Computed values

Formula, Symmetry, Theory, Unscreened plasma frequency along a [eV], "ωp,b [eV]", c-axis plasma frequency [eV], "r2SCAN mean in-plane plasma frequency ωp,∥ [eV]"
Y2CaTe8Se2, "P-4m2, No. 115", r2SCAN, 8.70, 8.70, 0.24, 8.70